First-principles data

With DFT (r2SCAN), we obtain for tetragonal Rb4Zn6Ga4SnBi8Sb4 (I-42m, #121) an E_f of -0.23 eV per atom. Calculations on Ca3Pd9B2Bi (P-3m1) with DFT (r2SCAN) yield an E_f of -0.57 eV per atom. With DFT (LDA), we obtain for trigonal Sc3InY2N6 (P3m1, #156) (remark: doubtful: it includes the strain energy of another functional's geometry) an E_f of -1.82 eV per atom. Calculations on Cu2CdIn2Se5 (C2221) with DFT (r2SCAN) yield an E_f of -0.59 eV per atom. Calculations on cubic Sr4MgSb3O12 (Im-3m, #229) with DFT (r2SCAN) yield an E_f of -2.41 eV per atom. Calculations on hexagonal Gd3Pt2Tl3 (P-62m, #189) with DFT (r2SCAN) yield an E_f of -0.81 eV per atom. With r2SCAN+rVV10, we obtain for monoclinic Pd(BF4)2 (C2/m, #12) an E_f of -2.58 eV per atom. With DFT (r2SCAN), we obtain for monoclinic Rb4Tc6S13 (C2/c, #15) an E_f of -0.97 eV per atom. Calculations on orthorhombic Mo2Cr (Cmcm, #63) with DFT (r2SCAN) yield an E_f of 0.14 eV per atom. With r2SCAN+rVV10, we obtain for monoclinic PtSnO4 (C2/m, #12) an E_f of -1.18 eV per atom. Calculations on triclinic CuPd3O6 (P1, #1) with r2SCAN+U yield an E_f of -0.56 eV per atom. With optB88-vdW, we obtain for trigonal TaNbPt2Se6Te2 (P3m1, #156) (2 + 2 superlattice) (remark: doubtful: it includes the strain energy of another functional's geometry) an E_f of -0.45 eV per atom. With r2SCAN+rVV10, we obtain for rhombohedral Bi2ScAlO6 (R-3, #148) an E_f of -2.46 eV per atom. Calculations on orthorhombic KCe2Br7 (Cmmm, #65) with r2SCAN+U yield an E_f of -2.14 eV per atom. With DFT (r2SCAN), we obtain for Fe6GaAl (P4/mmm) an E_f of -0.15 eV per atom. Calculations on monoclinic RbMgMnCl6 (C2, #5) with SevenNet-0 (machine-learned potential) (remark: doubtful) yield an E_f of -1.61 eV per atom. When MoC (P-6m2) is measured, the formation enthalpy is -8.4 kJ/mol (simple hexagonal, 298 K). With vdW-DF-cx, we obtain for gamma-MoC an E_f of -0.24 eV per atom. With DFT (r2SCAN), we obtain for monoclinic RuCu3Si3 (P2_1/m, #11) an E_f of -0.19 eV per atom. With r2SCAN+SOC, we obtain for monoclinic InGa4P4Sb (Cm, #8) (remark: doubtful: it includes the strain energy of another functional's geometry) an E_f of -0.40 eV per atom. Calculations on rhombohedral CdMg3Se2Te2 (R3m, #160) with r2SCAN+rVV10 (remark: doubtful: it includes the strain energy of another functional's geometry) yield an E_f of -1.05 eV per atom. With MACE-MPA-0 (machine-learned potential), we obtain for rhombohedral Ti3C (R-3c, #167) an E_f of -0.46 eV per atom. Calculations on tetragonal La2IrPt4Ga3 (P-4m2, #115) with DFT (r2SCAN) yield an E_f of -0.91 eV per atom. Calculations on cubic Cu6TiGeS8 (F-43m, #216) with DFT (r2SCAN) yield an E_f of -0.58 eV per atom. With r2SCAN+rVV10, we obtain for rhombohedral RbIrCl6 (R-3m, #166) an E_f of -1.05 eV per atom.